Computed values

[r²SCAN] Co₆FeMn₅ (Cmmm): net moment = 2.10 μB per atom
[r2SCAN+U] Ba₂FeO₄ (P2₁/c): net moment = 0.00 μB per atom
[r²SCAN] ordered Cs₀.₅Na₀.₅BaHgTeSeF (C2/m): net moment = 0.00 μB per atom
[r2SCAN+rVV10] As₃S₆Sc (P2₁): net moment = 0.00 μB per atom
[r²SCAN] Cu₄PtZr (F4̄3m): net moment = 0.00 μB per atom
[r²SCAN] Al₆GeW (Pm3̄): net moment = 0.00 μB per atom
[r²SCAN] Cd₄Co₂S₁₈SnZn₁₁ (P3m1): net moment = 0.00 μB per atom
[LDA+U+SOC] GdNi₄Sn (Cmmm): net moment = 1.18 μB per atom
[r²SCAN] Fe₃ReY₂ (R3̄m): net moment = 0.00 μB per atom
[r²SCAN] AlB₄Cr₃ (Pmmm): net moment = 0.00 μB per atom
[r2SCAN+U] CuMnVO4 (Cmcm): net moment = 0.00 μB per atom
[r²SCAN] CaFeIn₃O₄ (R3̄m): net moment = 0.33 μB per atom
[r²SCAN] Au₃Pd₄Pt (I4/mmm): net moment = 0.15 μB per atom
[r²SCAN] B₂Co₃Zn (C2/m): net moment = 0.00 μB per atom
[r2SCAN+U+rVV10] Br₈Tl₂V₃ (C2/m): net moment = 0.23 μB per atom
[r²SCAN] Na3TaO4 (Pmn21): net moment = 0.00 μB per atom